First-principles data

DFT-r2SCAN predicts that a defect pair of Sn at the Hf position and W at the Hf position in monoclinic hafnium(IV) oxide [P2_1/c, #14] has a transition level ε(2+/+) measured from the VBM of 2.34 eV, a transition level ε(+/0) measured from the VBM of 2.85 eV, a transition level ε(0/2-) measured from the VBM of 3.76 eV and a transition level ε(2-/3-) measured from the VBM of 4.68 eV.
r²SCAN shifted to the HSE06 gap predicts that kyanite (Al2SiO5) has an index of refraction at 589 nm for polarization perpendicular to the ac-plane of 1.68, a refractive index (589 nm, 26° from c) of 1.68 and a n(589 nm) at 25° from the a axis of 1.69.
DFT-r2SCAN gives Sc8MnZn2 [C2/m, #12] a magnitude of the Zn quadrupole coupling constant of 12.3 MHz and a highest nuclear quadrupole resonance frequency of zinc of 3.65 MHz.
HISS predicts that CuFe2Se4 [C2/m] (remark: doubtful: it relaxed to a cell whose proportions differ from the given one's by over 8%) has a volume of 19.2 A^3/atom.
DFT-r2SCAN predicts that zinc monoxide [P6_3mc, #186] (at 300 kelvin) has a 50% quantile of the κ_L-weighted phonon frequency distribution for a 100 nm grain size of 104 1/cm and a 90% quantile of the κ_L-weighted phonon frequency distribution for a 100 nm grain size of 203 1/cm.
DFT-r2SCAN predicts that V3Si on AlGaN2(10-10) has an interfacial energy σ of 1.98 J m⁻².
rev-vdW-DF2 predicts that Ti4SnSe10 [P-3m1, #164] has a volume of 22.5 A^3/atom.
r²SCAN+rVV10 with HSE06 band edges predicts that InBO3 (10-11) [R-3c]/Ca5P3O12F (10-11) [P6_3/m] has an E_v(InBO3) - E_v(Ca5P3O12F) of 0.06 eV and an E_c(InBO3) - E_c(Ca5P3O12F) of -2.73 eV.